First-principles data

monoclinic Fe₅O₇ [C2/m] by r2SCAN meta-GGA => net magnetization 0.00 Bohr magnetons per atom
antifluorite Mg₂Sn [Fm-3m] by r2SCAN meta-GGA => net magnetization 0.00 Bohr magnetons per atom
tetragonal ordered Ta₀.₅Nb₀.₅Ni₇ [P4/mmm] by r2SCAN meta-GGA => net magnetization 0.30 Bohr magnetons per atom
CoNiF5 [C2/c] by r2SCAN meta-GGA => net magnetization 0.29 Bohr magnetons per atom